At the DFT-PBEsol level, MgScSe2 (P4/mmm) (remark: doubtful) shows an electrical resistivity at 300 K of 30 uOhm cm.
According to r²SCAN+U, CsO8S2V (P-3) (at T = 300 K) has a κ_L ∥ c (within one 100 nm grain) of 0.72 W/mK.
According to DFT (r2SCAN), GeO8Pb2Zn2 (C2/m) (fixed Zn2Sn2GeO8 cell) (remark: doubtful) has a harmonic mean of the directional hole effective masses of 3.893 m₀.
At the PET-OMat-S (machine-learned potential) level, AsCs5LiSb (R3m) shows a G_VRH of 4.27 GPa, a polycrystalline Young's modulus (Hill) of 11.31 GPa, an elastic stiffness coefficient c11 of 19.72 GPa, an elastic stiffness coefficient c12 of 9.86 GPa, an elastic stiffness coefficient c13 of 3.27 GPa and an elastic stiffness coefficient c33 of 24.73 GPa.
At the DFT (r2SCAN) level, O12Rb2RuU3 (R-3m) shows a nearest-neighbour Ru–O distance of 1.97 Å, a nearest-neighbour U–O distance of 2.00 Å and a nearest-neighbour Rb–O distance of 3.37 Å.
According to DFT (r2SCAN), FeO2Tl (P-62c) has a density of 5.99 g/cm3, an energy relative to competing phases of 81 meV per atom and a cohesive energy of 4.38 eV atom⁻¹.
According to DFT (r2SCAN), Ag4Au2Ga (Cmmm) has a formation enthalpy of 0.0 eV atom⁻¹.
According to r²SCAN+rVV10, C16H10AgF6N4O2Sb (P-1) has an electric field gradient V_zz at Ag of 6.34 ×10²¹ V/m², a (V_xx − V_yy)/V_zz at the Ag site of 0.59, an electric field gradient V_zz at Sb of 1.25 ×10²¹ V/m², a (V_xx − V_yy)/V_zz at the Sb site of 0.43, a Sb NQCC (absolute value) of 16.5 MHz and a highest nuclear quadrupole resonance frequency of antimony of 4.78 MHz.